Simulation summary

[r²SCAN] trigonal CuVS2 (space group P31m, No. 157): total spin moment per formula unit = 0.00 μB